| crystal | space group | system | theory | remark | result |
|---|---|---|---|---|---|
| ordered Hg0.25Cd0.75S0.5Te0.5 | P3m1 | - | SG4 | - | Voigt–Reuss–Hill shear modulus 13.24 GPa; E_VRH 36.35 GPa; C11 66.39 GPa; C12 40.32 GPa; C13 34.68 GPa; C33 77.61 GPa |
| MnGa2In6 intermetallic | P-62m | - | MACE-MPA-0 (machine-learned potential) | doubtful: it relaxed to a cell whose proportions differ from the given one's by over 8% | lowest zone-centre optic mode frequency (negative when imaginary) 34.85 cm^-1 |
| Sc2MnRh3 intermetallic | P-3m1 | - | r2SCAN meta-GGA | - | incompressibility 157 GPa |
| Hf2TiNiPd3As4 | Pm | - | HSE06 hybrid DFT | - | theoretical fundamental gap including spin–orbit effects 0.00 eV |
| CdP4 | P21/c | Cd vacancy, in the growth that favours it most | r2SCAN with HSE06 band edges | further charges may be stable | defect formation energy at the valence band maximum (q = -2) 1.55 eV |
| ordered BeSn0.5Ge0.5P2 | I-4 | - | HSE06 hybrid DFT | - | theoretical smallest direct band-gap energy E_g,dir 1.83 eV; calculated density 3.73 g/cc; energy above the convex hull of competing phases 18 meV/atom |
| β-AlGaO3–β-Al1.5In0.25Ga0.25O3 heterointerface grown on β-Ga2O3(−201) | - | - | a dielectric-dependent hybrid + spin-orbit coupling | this method failed a lab check: barrier for holes | band offset VBM(first layer) − VBM(second layer) 0.001 eV |
| Zr4NiN2 (zirconium nickel nitride) | Cmcm | - | r2SCAN meta-GGA | - | electric field gradient V_zz at Ni -4.87 ×10²¹ V/m²; Ni quadrupolar asymmetry parameter η_Q 0.94; Ni quadrupolar coupling constant C_Q (absolute value) 19.1 MHz; highest nuclear quadrupole resonance frequency of nickel 10.9 MHz; electric field gradient V_zz at N -0.27 ×10²¹ V/m²; N quadrupolar asymmetry parameter η_Q 0.13 |
| HfZrSbP | P63mc | - | r2SCAN meta-GGA | - | ratio of absorption cross-section to particle volume for a small sphere suspended in water at wavelengths of 400 to 700 nm 12 μm²/μm³; ratio of absorption cross-section to particle volume for a small sphere suspended in water at wavelengths of 700 to 1350 nm 5.8 μm²/μm³ |
| CH4N2O | P21212 | at 0.5 GPa | rVV10 | - | unit-cell parameter c 4.697 angstrom; calculated density 1.594 g/cc; average distance from each atom to its closest neighbor 1.084 angstrom; shortest center-to-vertex distance in the N coordination polyhedron 1.020 angstrom; longest N–neighbour distance in the first coordination sphere 1.020 angstrom |
| AgCuIn2Te4 (silver copper indium telluride) | I-4 | - | r2SCAN+rVV10 | - | elastic stiffness constant C16 -0.3 GPa |
| amorphous Si53B25Sr22 oxynitride with 42% N | - | - | r2SCAN meta-GGA | a learned potential made the glass | static dielectric constant 7.787 |